DFT results

According to PBEsol+DMFT, a (001) slab of Ir2Ni [Pnma, No. 62] (3.9 Å film) has a Sommerfeld coefficient γ of 37.74 mJ/(mol K²). According to PBEsol+DMFT, Ti2VC3 [P-3m1, No. 164] has a Sommerfeld coefficient γ of 6.036 mJ/(mol K²). According to PBEsol+DMFT, NiTi [P31m, No. 157] has a Sommerfeld coefficient γ of 7.596 mJ/(mol K²). According to PBEsol+DMFT, Ti4AlCNO [Imm2, No. 44] has a Sommerfeld coefficient γ of 4.632 mJ/(mol K²). At the PBEsol+DMFT level, Y6Ru8BiSb [P2/m, No. 10] shows a Sommerfeld coefficient γ of 22.03 mJ/(mol K²). According to PBEsol+DMFT, HfMo2Ga2 [P4/mbm, No. 127] has a Sommerfeld coefficient γ of 5.205 mJ/(mol K²). At the PBEsol+DMFT level, Ni5S7O [Cm, No. 8] shows a Sommerfeld coefficient γ of 24.04 mJ/(mol K²). At the PBEsol+DMFT level, Ti4FeC2N3 [R3m] shows a Sommerfeld coefficient γ of 4.37 mJ/(mol K²).